At the revTPSS level, TiPtSi (space group F-43m) shows a volume of 16.7 Å³ per atom. At the r²SCAN level, Sc2PdPt (space group P4/mmm) shows a volume of 17.8 Å³ per atom. At the r²SCAN level, CsEuTa2O7 (space group P4/mmm) shows a volume of 15.5 Å³ per atom. According to r²SCAN, Na2Fe2O5 (space group P4/nmm) has a volume of 12.4 Å³ per atom.